Calculated properties

hexagonal Sc6CoTe2 (P-62m); DFT-r2SCAN; energy above the ground-state hull: 0.0 meV per atom; cohesive energy Ec: 4.41 eV/atom; electronic DOS g(EF): 0.68 per eV per atom; Sommerfeld constant without mass enhancement: 14.49 mJ/(mol K²); mass per unit volume: 4.96 g/cm3; formation energy per atom including spin-orbit coupling: -0.688 eV/atom
cubic Sr2MgIn (Fm-3m); DFT-r2SCAN; energy above the ground-state hull: 36 meV per atom; cohesive energy Ec: 2.25 eV/atom; electronic DOS g(EF): 0.65 per eV per atom; Sommerfeld constant without mass enhancement: 6.12 mJ/(mol K²); mass per unit volume: 3.78 g/cm3
tetragonal TiNiPd2 (P4/mmm); DFT-r2SCAN; energy above the ground-state hull: 51 meV per atom; cohesive energy Ec: 4.93 eV/atom; electronic DOS g(EF): 0.26 per eV per atom; Sommerfeld constant without mass enhancement: 2.40 mJ/(mol K²); mass per unit volume: 9.69 g/cm3
tetragonal Pd2TaGa (P4/mmm); DFT-r2SCAN; energy above the ground-state hull: 92 meV per atom; cohesive energy Ec: 5.17 eV/atom; electronic DOS g(EF): 0.56 per eV per atom; Sommerfeld constant without mass enhancement: 5.28 mJ/(mol K²); mass per unit volume: 12.66 g/cm3; formation energy per atom including spin-orbit coupling: -0.423 eV/atom
tetragonal TiMnPd2 (I4/mmm); DFT-r2SCAN; energy above the ground-state hull: 18 meV per atom; cohesive energy Ec: 4.56 eV/atom; electronic DOS g(EF): 0.41 per eV per atom; Sommerfeld constant without mass enhancement: 3.88 mJ/(mol K²); mass per unit volume: 8.72 g/cm3
monoclinic YPd4Sn3 (Pm); DFT-r2SCAN; energy above the ground-state hull: 66 meV per atom; cohesive energy Ec: 4.45 eV/atom; electronic DOS g(EF): 0.37 per eV per atom; Sommerfeld constant without mass enhancement: 7.04 mJ/(mol K²); mass per unit volume: 9.32 g/cm3; formation energy per atom including spin-orbit coupling: -0.653 eV/atom
orthorhombic ScNi2Al4 (Pnma); DFT-r2SCAN; energy above the ground-state hull: 54 meV per atom; cohesive energy Ec: 4.55 eV/atom; electronic DOS g(EF): 0.39 per eV per atom; Sommerfeld constant without mass enhancement: 6.44 mJ/(mol K²); mass per unit volume: 4.34 g/cm3
cubic Sc3IrO (Pm-3m); DFT-r2SCAN; energy above the ground-state hull: 116 meV per atom; cohesive energy Ec: 6.11 eV/atom; electronic DOS g(EF): 1.01 per eV per atom; Sommerfeld constant without mass enhancement: 11.95 mJ/(mol K²); mass per unit volume: 7.21 g/cm3; formation energy per atom including spin-orbit coupling: -1.706 eV/atom
LaPd4Al (Cmmm); DFT-r2SCAN; energy above the ground-state hull: 2 meV per atom; cohesive energy Ec: 4.87 eV/atom; electronic DOS g(EF): 0.29 per eV per atom; Sommerfeld constant without mass enhancement: 4.08 mJ/(mol K²); mass per unit volume: 9.01 g/cm3
monoclinic La3NiAg (C2/m); DFT-r2SCAN; energy above the ground-state hull: 39 meV per atom; cohesive energy Ec: 4.06 eV/atom; electronic DOS g(EF): 0.99 per eV per atom; Sommerfeld constant without mass enhancement: 11.70 mJ/(mol K²); mass per unit volume: 7.00 g/cm3
tetragonal RhPt2Zn (P4/mmm); DFT-r2SCAN; energy above the ground-state hull: 40 meV per atom; cohesive energy Ec: 4.87 eV/atom; electronic DOS g(EF): 0.57 per eV per atom; Sommerfeld constant without mass enhancement: 5.40 mJ/(mol K²); mass per unit volume: 16.05 g/cm3; formation energy per atom including spin-orbit coupling: -0.288 eV/atom
hexagonal CaRh2Ga (P6_3/mmc); DFT-r2SCAN; energy above the ground-state hull: 0.0 meV per atom; cohesive energy Ec: 4.63 eV/atom; electronic DOS g(EF): 0.46 per eV per atom; Sommerfeld constant without mass enhancement: 4.36 mJ/(mol K²); mass per unit volume: 7.55 g/cm3